First-principles data

Sc3Ni2In3 [P-62m]
functional: r²SCAN
ΔE_hull: 20 meV atom⁻¹
cohesive energy of the solid: 4.11 eV/atom
density of states at the Fermi level: 0.55 per eV per atom
bare linear specific-heat coefficient γb: 10.32 mJ/(mol K²)
D_calc: 6.54 g/cm³

CeAc2CuS5 [Cmc2_1]
functional: r²SCAN
ΔE_hull: 10 meV atom⁻¹
cohesive energy of the solid: 5.43 eV/atom
density of states at the Fermi level: 0.19 per eV per atom
bare linear specific-heat coefficient γb: 4.05 mJ/(mol K²)
D_calc: 6.19 g/cm³
formation energy per atom including spin-orbit coupling: -2.130 eV/atom

BaBi2O5 [Cmcm]
functional: r²SCAN
ΔE_hull: 79 meV atom⁻¹
cohesive energy of the solid: 4.19 eV/atom
density of states at the Fermi level: 0.06 per eV per atom
bare linear specific-heat coefficient γb: 1.04 mJ/(mol K²)
D_calc: 7.46 g/cm³
formation energy per atom including spin-orbit coupling: -1.466 eV/atom

ScNi4Sb [F-43m]
functional: r²SCAN
ΔE_hull: 152 meV atom⁻¹
cohesive energy of the solid: 4.54 eV/atom
density of states at the Fermi level: 0.56 per eV per atom
bare linear specific-heat coefficient γb: 7.86 mJ/(mol K²)
D_calc: 8.30 g/cm³
formation energy per atom including spin-orbit coupling: -0.338 eV/atom

Co2VTe3 [P2_1/m]
functional: r²SCAN+rVV10
ΔE_hull: 135 meV atom⁻¹
cohesive energy of the solid: 3.92 eV/atom
density of states at the Fermi level: 0.39 per eV per atom
bare linear specific-heat coefficient γb: 5.46 mJ/(mol K²)
D_calc: 6.86 g/cm³
formation energy per atom including spin-orbit coupling: -0.180 eV/atom

Y3ZrIn4 [P4/mmm]
functional: r²SCAN
ΔE_hull: 59 meV atom⁻¹
cohesive energy of the solid: 3.97 eV/atom
density of states at the Fermi level: 0.45 per eV per atom
bare linear specific-heat coefficient γb: 8.48 mJ/(mol K²)
D_calc: 6.68 g/cm³

Pt4CuZnAl2 [R-3m]
functional: r²SCAN
ΔE_hull: 59 meV atom⁻¹
cohesive energy of the solid: 5.17 eV/atom
density of states at the Fermi level: 0.41 per eV per atom
bare linear specific-heat coefficient γb: 7.84 mJ/(mol K²)
D_calc: 14.27 g/cm³
formation energy per atom including spin-orbit coupling: -0.723 eV/atom

Ba2CaRh [Immm]
functional: r²SCAN+rVV10
ΔE_hull: 24 meV atom⁻¹
cohesive energy of the solid: 3.33 eV/atom
density of states at the Fermi level: 0.67 per eV per atom
bare linear specific-heat coefficient γb: 6.28 mJ/(mol K²)
D_calc: 4.16 g/cm³

Hf2PSe2 [R-3m]
functional: r²SCAN+rVV10
ΔE_hull: 14 meV atom⁻¹
cohesive energy of the solid: 5.96 eV/atom
density of states at the Fermi level: 0.25 per eV per atom
bare linear specific-heat coefficient γb: 2.95 mJ/(mol K²)
D_calc: 8.28 g/cm³
formation energy per atom including spin-orbit coupling: -1.492 eV/atom

La2Au2Bi [P4/mbm]
functional: r²SCAN+rVV10
ΔE_hull: 89 meV atom⁻¹
cohesive energy of the solid: 4.67 eV/atom
density of states at the Fermi level: 0.44 per eV per atom
bare linear specific-heat coefficient γb: 5.25 mJ/(mol K²)
D_calc: 10.79 g/cm³
formation energy per atom including spin-orbit coupling: -0.951 eV/atom

Mg5Ag2Ga [Pbam]
functional: r²SCAN
ΔE_hull: 29 meV atom⁻¹
cohesive energy of the solid: 2.28 eV/atom
density of states at the Fermi level: 0.28 per eV per atom
bare linear specific-heat coefficient γb: 5.20 mJ/(mol K²)
D_calc: 4.42 g/cm³

Pd4CuAu [P4/mmm]
functional: r²SCAN
ΔE_hull: 13 meV atom⁻¹
cohesive energy of the solid: 4.02 eV/atom
density of states at the Fermi level: 1.06 per eV per atom
bare linear specific-heat coefficient γb: 15.06 mJ/(mol K²)
D_calc: 12.84 g/cm³
formation energy per atom including spin-orbit coupling: -0.070 eV/atom

La5ZnSe4 [I4/m]
functional: r²SCAN+rVV10
ΔE_hull: 12 meV atom⁻¹
cohesive energy of the solid: 5.23 eV/atom
density of states at the Fermi level: 0.49 per eV per atom
bare linear specific-heat coefficient γb: 11.7 mJ/(mol K²)
D_calc: 6.26 g/cm³

Ca2Co2P2N [C2/m]
functional: r²SCAN
ΔE_hull: 163 meV atom⁻¹
cohesive energy of the solid: 4.46 eV/atom
density of states at the Fermi level: 0.46 per eV per atom
bare linear specific-heat coefficient γb: 7.63 mJ/(mol K²)
D_calc: 4.24 g/cm³

HfNbZn4 [F-43m]
functional: r²SCAN
ΔE_hull: 13 meV atom⁻¹
cohesive energy of the solid: 3.36 eV/atom
density of states at the Fermi level: 0.51 per eV per atom
bare linear specific-heat coefficient γb: 7.20 mJ/(mol K²)
D_calc: 9.55 g/cm³
formation energy per atom including spin-orbit coupling: -0.246 eV/atom

Y3Ni2Sn2 [Immm]
functional: r²SCAN
ΔE_hull: 78 meV atom⁻¹
cohesive energy of the solid: 4.65 eV/atom
density of states at the Fermi level: 0.46 per eV per atom
bare linear specific-heat coefficient γb: 7.63 mJ/(mol K²)
D_calc: 6.31 g/cm³
formation energy per atom including spin-orbit coupling: -0.624 eV/atom